compound; space group; functional; largest sphere-integrated spin magnetic moment (4f moments omitted) [μB]; mean spin splitting ⟨ΔE_s⟩ of the filled bands (topmost 1 eV) [eV]; mean spin-splitting energy over the first 1 eV of the unoccupied bands [eV]
Ba2Mn4O11Tb2; Ibam; r2SCAN+U; 3.26; 0.009; 0.012